Computed values

When rhombohedral TaVS2Se2 [R3m, No. 160] is calculated with r²SCAN+D3(BJ), the conventional cell volume (hexagonal axes, Z = 3) is 354.4 Å³.

When zinc-blende GaP is calculated with GFN1-xTB (tight binding), the unit cell volume (Z = 4) is 180.3 Å³.

When monoclinic Ta2Pt2SiGe [Pm, No. 6] is calculated with HISS, the conventional cell volume (6 atoms) is 93.26 Å³.

When ScAg2GaS4 [I-4] is calculated with HSE06, the cell volume V (Z = 2) is 370.0 Å³ and the volume per atom is 23.13 Å³.

We ran LDA on cubic zirconium titanium nitride (ZrTi3N4) [Pm-3m, No. 221] and found that its volume of the unit cell is 78.92 Å³, its number of formula units Z is 1 and its volume per atom is 9.865 Å³.

When tetragonal Ga2SSe2 [I41md, No. 109] is calculated with r²SCAN, the cell volume is 553.0 Å³ and the number of formula units Z is 4.

We ran r²SCAN on trigonal strontium aluminum germanide (SrAl2Ge2) [P-3m1, No. 164] and found that its cell volume is 115.5 Å³ and its number of atoms in the cell is 5.

When rhombohedral lithium magnesium tin germanide (Li2MgSnGe2) [R3m, No. 160] is calculated with PET-OMat-S (machine-learned potential), the cell volume (hexagonal axes, Z = 3) is 387.5 Å³ and the volume per atom is 21.53 Å³.

When tetragonal Cr-Ru compound Cr8Ru [I4/mmm, No. 139] is calculated with PBEsol, the volume of the unit cell (Z = 2) is 206.3 Å³ and the volume per atom is 11.46 Å³.

When CoTa2 [Fm-3m] is calculated with RPBE, the cell volume (Z = 4) is 212.9 Å³.

We ran WC on NbPdGa [P-6m2] and found that its unit cell volume (3 atoms) is 46.57 Å³.

We ran LDA on monoclinic TeSe [P2, No. 3] and found that its unit cell volume (Z = 3) is 164.0 Å³.

We ran SevenNet-l3i5 (machine-learned potential) on HfZrNbN3 [I4mm] and found that its unit cell volume is 140.4 Å³, its number of atoms in the cell is 12 and its volume per atom is 11.70 Å³.

We ran r²SCAN+rVV10 on monoclinic Rb2(SeH)I [P21/m, No. 11] and found that its cell volume (10 atoms) is 362.3 Å³.

When monoclinic CuHg(SeO3)2 [P21/c, No. 14] is calculated with PBEsol, the unit cell volume (Z = 4) is 588.0 Å³.

We ran PBEsol on chalcopyrite CuGaTe2 and found that its unit cell volume is 428.0 Å³, its number of atoms in the cell is 16 and its volume per atom is 26.75 Å³.

When cubic rubidium tungsten nitride (RbWN2) [Fd-3m, No. 227] is calculated with r²SCAN, the unit cell volume is 654.4 Å³, the number of atoms in the cell is 32 and the volume per atom is 20.45 Å³.

We ran r²SCAN on cubic Fe-Co-Pt compound Fe2CoPt [Fm-3m, No. 225] and found that its volume of the conventional unit cell (16 atoms) is 207.7 Å³.

When cubic potassium gold indium chloride (K2AuInCl6) [Fm-3m, No. 225] is calculated with PBE, the conventional cell volume is 1181 Å³ and the number of atoms in the cell is 40.

When orthorhombic Lu-Sc-Hf compound LuSc2Hf6 [Cmcm, No. 63] is calculated with r²SCAN, the cell volume V is 835.2 Å³, the number of formula units Z is 4 and the volume per atom is 23.20 Å³.

When tetragonal Yb-Hf-Ir compound YbHfIr2 [P4/mmm, No. 123] is calculated with r²SCAN, the cell volume V (4 atoms) is 73.28 Å³.

When cubic Mo-Ag-Ni compound Mo6AgNi [Pm-3, No. 200] is calculated with MACE-MPA-0 (machine-learned potential), the conventional cell volume (8 atoms) is 123.0 Å³ and the volume per atom is 15.38 Å³.

When Ag2CdSnTe3Se [Cm] is calculated with r²SCAN+rVV10, the volume of the conventional unit cell is 508.0 Å³ and the number of atoms in the cell is 16.

When cubic scandium gallium aluminum nitride (ScGaAl6N8) [F-43m, No. 216] is calculated with PBEsol, the volume of the unit cell is 707.1 Å³ and the number of formula units Z is 4.

We ran PBE on orthorhombic hafnium tantalum titanium silicide (HfTaTi2Si4) [Pmm2, No. 25] and found that its unit cell volume (8 atoms) is 126.7 Å³ and its volume per atom is 15.84 Å³.

When Cd4S2TeSe [I-42m] is calculated with PBE+D3(BJ), the conventional cell volume is 452.0 Å³ and the number of atoms in the cell is 16.

When Ti3RhZn2 [P4mm] is calculated with r²SCAN, the cell volume is 91.23 Å³ and the number of formula units Z is 1.

We ran r²SCAN on tetragonal Ta-Nb-Ni compound TaNbNi [P4/nmm, No. 129] and found that its volume of the unit cell (Z = 2) is 92.78 Å³ and its volume per atom is 15.46 Å³.

When hexagonal NaInAsH [P63mc, No. 186] is calculated with PET-MAD-S 1.6 (machine-learned potential), the conventional cell volume is 171.3 Å³ and the number of formula units Z is 2.

When triclinic AlPSSe3 [P1, No. 1] is calculated with PBEsol, the volume of the unit cell (Z = 1) is 147.6 Å³ and the volume per atom is 24.60 Å³.

When B2 ZrRu [Pm-3m] is calculated with optB86b-vdW, the unit cell volume is 34.32 Å³ and the number of atoms in the cell is 2.

When triclinic silver gold indium antimonide (Ag2AuIn2Sb2) [P-1, No. 2] is calculated with PBEsol, the unit cell volume is 165.0 Å³ and the number of formula units Z is 1.